Calculated properties

TiPN$_3$ (Pmc2$_1$) | r²SCAN | unit cell volume (10 atoms): 119.7 Å³
V$_4$FeS$_8$ (F-43m) | GGA-PBEsol | unit cell volume (52 atoms): 845.6 Å³ | volume per atom: 16.26 Å³
CdZnNb2S7 (C2) | GGA-PBEsol | unit cell volume (22 atoms): 510.4 Å³
Y$_5$CuTe$_4$ (C2/m) | r2SCAN+rVV10 | unit cell volume: 560.4 Å³ | number of formula units Z: 2
LiEr$_3$Ir$_2$ (P4/mmm) | GGA-PBEsol | unit cell volume: 125.3 Å³ | number of atoms in the cell: 6
MgZnO2 (C2/m) | GGA-PBEsol | unit cell volume (24 atoms): 228.9 Å³ | volume per atom: 9.537 Å³
La$_2$Ni$_4$Sb$_2$CN (C2/m) | r²SCAN | unit cell volume (Z = 2): 332.1 Å³
TaMo$_3$S$_4$Se$_4$ (P3m1) | GFN1-xTB (tight binding) (remark: doubtful: it relaxed to a cell whose proportions differ from the given one's by over 8%) | unit cell volume (12 atoms): 223.7 Å³
ordered Ba$_{0.5}$Sr$_{0.5}$MoO$_3$ (I4/mmm) | r2SCAN+U | unit cell volume (20 atoms): 264.8 Å³
Cs$_2$SrSnO$_3$ (P2$_1$/m) | r²SCAN | unit cell volume (14 atoms): 354.1 Å³ | volume per atom: 25.29 Å³
FePd$_2$ (Pnma) | GGA-PBEsol | unit cell volume (Z = 4): 165.0 Å³
monoclinic WO3 (P21/c) | PET-MAD-S 1.6 (machine-learned potential) | unit cell volume (Z = 8): 434.7 Å³
Cd5HgSSe5 (R3) | r²SCAN | unit cell volume (hexagonal axes, Z = 3): 1021 Å³ | volume per atom: 28.36 Å³
CaMg$_3$Au$_4$ (P4/mmm) | GGA-PBEsol | unit cell volume: 150.0 Å³ | number of formula units Z: 1
HgBeP (P6$_3$/mmc) | GGA-PBEsol | unit cell volume (6 atoms): 100.9 Å³
Sr$_2$Ca$_2$MgIn$_3$ (R3m) | HSE12s+SOC | unit cell volume (hexagonal axes): 764.1 Å³ | number of atoms in the cell: 24 | volume per atom: 31.84 Å³
Fe$_3$O$_2$F$_4$ (Cmmm) | r2SCAN+U | unit cell volume (Z = 4): 404.6 Å³
Lu$_2$CrThO$_8$ (P-42m) | r²SCAN | unit cell volume: 159.4 Å³ | number of formula units Z: 1 | volume per atom: 13.28 Å³
Ba$_2$VSe$_3$S (P2$_1$) | PET-OMat-S (machine-learned potential) | unit cell volume: 433.4 Å³ | number of atoms in the cell: 14
Gd2NBi (P4/nmm) | SevenNet-l3i5 (machine-learned potential) | unit cell volume (Z = 2): 191.1 Å³
InGa (Fd-3m) | GGA-PBEsol | unit cell volume: 353.4 Å³ | number of formula units Z: 8
BaLa$_3$Cr$_3$TiO$_{12}$ (P2/c) | r2SCAN+U | unit cell volume: 479.6 Å³ | number of atoms in the cell: 40
LaCo$_2$Sn$_2$B (P4/mmm) | PET-OMat-S (machine-learned potential) | unit cell volume: 105.9 Å³ | number of formula units Z: 1
CsSc$_3$Ir$_{11}$Sb$_2$ (P4/mmm) | r²SCAN | unit cell volume: 319.1 Å³ | number of atoms in the cell: 17